r²SCAN predicts that La2MgCu3Ge4 [P-4m2] has a real relative permittivity (n² − k²) at 633 nm of 2.3 and an imaginary part of the relative permittivity at 633 nm of 20.
r²SCAN gives SrY2Ag2Al7 [R-3m] a real relative permittivity (n² − k²) at 633 nm of 0.18 and an imaginary part of the relative permittivity at 633 nm of 27.
r²SCAN+rVV10 predicts that BaCuBiAs [P4/nmm] has a real relative permittivity (n² − k²) at 633 nm of 0.63 and an imaginary part of the relative permittivity at 633 nm of 2.3.
r²SCAN gives Pd5Pt5Al2 [C2/m] a real relative permittivity (n² − k²) at 633 nm of -13 and an imaginary part of the relative permittivity at 633 nm of 20.
r²SCAN predicts that CaSc3Au4 [R-3m] has a real relative permittivity (n² − k²) at 633 nm of -3.7 and an imaginary part of the relative permittivity at 633 nm of 6.8.
r²SCAN gives Fe2P-type palladium silicide a real relative permittivity (n² − k²) at 633 nm of 5.7 and an imaginary part of the relative permittivity at 633 nm of 20.
r²SCAN gives Cu6GaSn [Pmm2] a real relative permittivity (n² − k²) at 633 nm of -6.9 and an imaginary part of the relative permittivity at 633 nm of 4.3.
r²SCAN predicts that HfRh2 [Cmmm] has a real relative permittivity (n² − k²) at 633 nm of 4.6 and an imaginary part of the relative permittivity at 633 nm of 23.